Calculated properties

AgAl2S3Br (space group Cm) by DFT (r2SCAN) (remark: doubtful) → hole mass (harmonic mean over directions) 1.537 m_e
BeAlSiP3 (space group Cc) by r2SCAN+D3(BJ) → hole mass (harmonic mean over directions) 0.448 m_e
V2CoIrSi2 (space group P-4m2), lattice fixed to that of Nb2CoIrSi2 by DFT (PBEsol) (remark: doubtful: the gap is so narrow that the bands may be inverted) → hole mass (harmonic mean over directions) 0.559 m_e
Cs2CdPb (space group Cmcm) by DFT (PBEsol) (remark: doubtful: the gap is so narrow that the bands may be inverted) → hole mass (harmonic mean over directions) 0.444 m_e
NbOsP (space group F-43m) by DFT (r2SCAN) → hole mass (harmonic mean over directions) 0.488 m_e
BaSr3Sb2O (space group I4mm) by DFT (r2SCAN) → hole mass (harmonic mean over directions) 0.298 m_e
Pb2Ge2S3Se (space group R-3m) by AK13 → hole mass (harmonic mean over directions) 0.139 m_e
KCa2InBr6 (space group R3) by r2SCAN+SOC → hole mass (harmonic mean over directions) 3.517 m_e